r²SCAN run on SrAg2SiS3Se (space group P1) finished: unit cell volume = 182.3 Å³, number of formula units Z = 1
r²SCAN run on RhCoPt2 (space group R-3m) (remark: doubtful) finished: unit cell volume (hexagonal axes) = 168.8 Å³, number of formula units Z = 3
r²SCAN run on Ca3N2 (space group R32) finished: cell volume V (hexagonal axes) = 272.9 Å³, number of formula units Z = 3, volume per atom = 18.19 Å³
r2SCAN+rVV10 run on Se33S4 (space group C2) finished: unit cell volume = 2016 Å³, number of atoms in the cell = 74
SevenNet-l3i5 (machine-learned potential) run on SnTe2 (space group Fd-3m) finished: volume of the conventional unit cell (48 atoms) = 1701 Å³
r²SCAN run on BaSrHf2O6 (space group P4/mmm) finished: cell volume V = 142.7 Å³, number of formula units Z = 1
PET-OMat-S (machine-learned potential) run on Sc4Al3N7 (space group R3m) finished: unit cell volume (hexagonal axes) = 428.7 Å³, number of atoms in the cell = 42
PET-MAD-S 1.6 (machine-learned potential) run on GaB2P3 (space group P3m1) finished: unit-cell volume (6 atoms) = 85.52 Å³, volume per atom = 14.25 Å³
r²SCAN run on Sc6Pt5Zn (space group Immm) finished: volume of the conventional unit cell = 427.4 Å³, number of atoms in the cell = 24, volume per atom = 17.81 Å³
r2SCAN+SOC run on ThNCl (space group P4/nmm) finished: volume of the unit cell (Z = 2) = 117.0 Å³
r2SCAN+rVV10 run on Tl3LaPu2S6 (space group C2/m) finished: volume of the conventional unit cell (24 atoms) = 661.4 Å³, volume per atom = 27.56 Å³
r2SCAN+SOC run on ZrRhPtPd (space group Pmmm) finished: unit-cell volume (4 atoms) = 63.00 Å³, volume per atom = 15.75 Å³
r2SCANh run on Ba3N2(CN2)2 (space group C2/m) finished: conventional cell volume = 447.5 Å³, number of formula units Z = 2, volume per atom = 20.34 Å³
PBEsol run on CeTiS2 (space group R-3m) finished: unit cell volume (hexagonal axes, Z = 3) = 215.8 Å³, volume per atom = 17.98 Å³
PET-MAD-S 1.6 (machine-learned potential) run on SrFI (space group P4/nmm) finished: unit cell volume (6 atoms) = 163.0 Å³
r²SCAN run on Sr8NiAu2 (space group C2/m) finished: conventional cell volume = 909.9 Å³, number of formula units Z = 2
r2SCAN+rVV10 run on ilmenite TiSnO3 finished: cell volume (hexagonal axes) = 455.7 Å³, number of atoms in the cell = 30, volume per atom = 15.19 Å³
PET-OMat-S (machine-learned potential) run on ordered MgS0.25Te0.75 (space group Cm) finished: unit cell volume (16 atoms) = 500.1 Å³
HSE06 run on Mg2Ge2PSb2As (space group C2) finished: conventional cell volume (16 atoms) = 431.0 Å³
r²SCAN run on BaSi3P2Se4 (space group C2) finished: unit cell volume = 504.4 Å³, number of atoms in the cell = 20, volume per atom = 25.22 Å³
r²SCAN run on AgGa (space group Pmma) finished: unit cell volume (4 atoms) = 68.48 Å³
r²SCAN run on Zr8O2N3 (space group R-3m) finished: cell volume (hexagonal axes) = 579.5 Å³, number of atoms in the cell = 39
vdW-DF3-opt1 run on La2Rh3Cd (space group R-3m) finished: unit cell volume (hexagonal axes) = 355.8 Å³, number of atoms in the cell = 18, volume per atom = 19.77 Å³
r²SCAN run on Nb2VSi2 (space group P4/mbm) finished: volume of the conventional unit cell = 149.8 Å³, number of atoms in the cell = 10
PBE run on Al8P7Sb (space group Cm) finished: unit-cell volume = 699.8 Å³, number of formula units Z = 2, volume per atom = 21.87 Å³
MACE-MPA-0 (machine-learned potential) run on MnFeCo6 (space group P4/mmm) finished: unit cell volume = 90.06 Å³, number of formula units Z = 1
r2SCAN+SOC run on HfNb4 (space group C2/m) finished: cell volume = 187.6 Å³, number of atoms in the cell = 10
optB88-vdW run on ScLiO2 (space group P63/mmc) finished: cell volume (8 atoms) = 101.2 Å³
r²SCAN run on Sr2WO4 (space group I4/mmm) finished: unit-cell volume = 198.5 Å³, number of atoms in the cell = 14
MS1 run on MgZn3S4 (space group P3m1) finished: unit-cell volume = 164.6 Å³, number of formula units Z = 1
r²SCAN run on MgAg2SnS4 (space group P-42m) finished: unit cell volume = 190.4 Å³, number of formula units Z = 1
r2SCAN+D4 run on As2Te3 (space group R3c) finished: cell volume (hexagonal axes, 30 atoms) = 1035 Å³